compound & space group & functional & result \\
\hline
cubic NbO$_3$Sr & - & DFT (PBEsol) & unit cell volume (Z = 1) 64.90 Å³; volume per atom 12.98 Å³ \\
Zn7PtTa16O48 & C2/m & r2SCANh & cell volume V 1655 Å³; number of formula units Z 2; volume per atom 11.49 Å³ \\
CoMnNi$_6$ & R$\bar{3}$m, no. 166 & DFT (PBEsol) & unit-cell volume (hexagonal axes) 257.1 Å³; number of atoms in the cell 24 \\
TiTaAlC & P63mc & PET-MAD-S 1.6 (machine-learned potential) & cell volume (8 atoms) 111.4 Å³ \\
MnCo2Al3 & P4/mmm & DFT (r2SCAN) & unit cell volume 72.18 Å³; number of atoms in the cell 6 \\
Zr2S3Se & P-3m1 & MACE-MPA-0+D3(BJ) (machine-learned potential) & conventional cell volume 272.9 Å³; number of formula units Z 2 \\
SnHfMoSe6 & P3m1, #156 & rev-vdW-DF2 & cell volume V 213.0 Å³; number of atoms in the cell 9 \\
CuAsCl4 & C2/m & PBE+D3(BJ) & cell volume (12 atoms) 274.5 Å³; volume per atom 22.88 Å³ \\
Gd12Mg3Al10Si6O48 & R-3 & DFT (r2SCAN) & unit cell volume (hexagonal axes) 2692 Å³; number of formula units Z 3; volume per atom 11.36 Å³ \\
AlC$_2$Ti$_3$ & P6$_3$/mmc, no. 194 & DFT (PBEsol) & volume of the conventional unit cell 149.2 Å³; number of formula units Z 2 \\
Pd$_2$Sb$_2$YZr & P$\bar{3}$m1, no. 164 & DFT (r2SCAN) & cell volume (Z = 1) 128.1 Å³; volume per atom 21.35 Å³ \\
ordered Zr$_{0.5}$Hf$_{0.5}$Ga$_3$ & P4/mmm, no. 123 & DFT (PBEsol) & unit cell volume (8 atoms) 133.5 Å³ \\